{"formula": "CaCdO2", "sg": "P4/mmm", "xc": "CHGNet 0.3.0 (machine-learned potential)", "volume of the unit cell (4 atoms) [Å³]": 58.82}
{"formula": "MgRhCu2", "sg": "I4/mmm, No. 139", "xc": "r²SCAN", "conventional cell volume [Å³]": 107.0, "number of formula units Z": 2}
{"formula": "Ga2S2Te", "sg": "I41md", "xc": "SevenNet-l3i5 (machine-learned potential)", "conventional cell volume [Å³]": 543.1, "number of atoms in the cell": 20}
{"formula": "Si6Ge5C", "sg": "P31m, No. 157", "xc": "PBEsol", "cell volume (12 atoms) [Å³]": 228.5, "volume per atom [Å³]": 19.04}
{"formula": "BN", "sg": "R3m, No. 160", "xc": "PBE", "unit-cell volume (hexagonal axes) [Å³]": 70.50, "number of atoms in the cell": 6}
{"formula": "In4Te2SeS", "sg": "Pm, No. 6", "xc": "PET-OMat-S+D3(BJ) (machine-learned potential)", "unit cell volume [Å³]": 252.1, "number of atoms in the cell": 8}
{"formula": "B2AsP", "sg": "P3m1", "xc": "r2SCAN+rVV10", "unit cell volume (12 atoms) [Å³]": 151.2}
{"formula": "SrMn2F6", "sg": "P-31m", "xc": "BEEF-vdW", "unit cell volume [Å³]": 145.3, "number of formula units Z": 1, "volume per atom [Å³]": 16.14}